Computed values

Formula	Space group	Method	Result
Nb1 Zr1	P2_1/m	GGA-PBE	volume of the unit cell (Z = 2) 81.72 Å³
La2 S4 Th1	I-42d	r²SCAN	cell volume (Z = 4) 652.7 Å³; volume per atom 23.31 Å³
InAlPSb	P-4m2	WC	unit cell volume 215.4 Å³; number of formula units Z 2
Zr2VB4	Immm	r2SCAN+rVV10	unit cell volume (Z = 2) 153.6 Å³